Calculated properties

compound & symmetry & method & result \\
\hline
Hf3AgN & Cmcm, orthorhombic & r2SCAN & unscreened plasma energy of free electrons 3.31 eV; least unscreened plasma energy over polarisations 2.59 eV; lowest plasmon 15.35 eV; sunlight absorbed by an opaque piece 48 %; daylight through a 10 nm film 24 %; width of hyperbolic range 0.00 eV \\
YThPd6 & P4/mmm & r2SCAN & unscreened plasma energy of free electrons 3.94 eV; least unscreened plasma energy over polarisations 3.40 eV; lowest plasmon 0.92 eV; width of clear window above plasmon 0.49 eV; sunlight absorbed by an opaque piece 52 %; daylight through a 10 nm film 16 % \\
SrPtGa6 & P4/mmm & r2SCAN & unscreened plasma energy of free electrons 5.38 eV; least unscreened plasma energy over polarisations 3.65 eV; lowest plasmon 13.68 eV; plasmonic quality −ε1/ε2 at 633 nm 0.27; sunlight absorbed by an opaque piece 36 %; daylight through a 10 nm film 25 % \\
CaNiAl & Pnma, orthorhombic & r2SCAN & unscreened plasma energy of free electrons 3.81 eV; least unscreened plasma energy over polarisations 2.49 eV; lowest plasmon 13.02 eV; plasmonic quality −ε1/ε2 at 633 nm 0.31; sunlight absorbed by an opaque piece 36 %; daylight through a 10 nm film 25 % \\
TiNbSi2P2 & P4mm, tetragonal & r2SCAN & unscreened plasma energy of free electrons 3.66 eV; least unscreened plasma energy over polarisations 2.00 eV; lowest plasmon 20.01 eV; sunlight absorbed by an opaque piece 51 %; daylight through a 10 nm film 21 %; width of hyperbolic range 0.17 eV \\
Y9Mg5Ni4 & P4/mmm & r2SCAN & unscreened plasma energy of free electrons 2.41 eV; least unscreened plasma energy over polarisations 2.08 eV; lowest plasmon 12.06 eV; plasmonic quality −ε1/ε2 at 633 nm 0.19; sunlight absorbed by an opaque piece 41 %; daylight through a 10 nm film 32 % \\
tetra-auricupride (CuAu) & - & r2SCAN & unscreened plasma energy of free electrons 8.78 eV; least unscreened plasma energy over polarisations 8.53 eV; plasmonic quality −ε1/ε2 at 633 nm 1.3; sunlight absorbed by an opaque piece 21 %; daylight through a 10 nm film 42 %; width of hyperbolic range 0.00 eV \\
Zr3CoNi & C2/m & r2SCAN & unscreened plasma energy of free electrons 2.76 eV; least unscreened plasma energy over polarisations 2.54 eV; lowest plasmon 16.38 eV; plasmonic quality −ε1/ε2 at 633 nm 0.24; sunlight absorbed by an opaque piece 36 %; daylight through a 10 nm film 21 % \\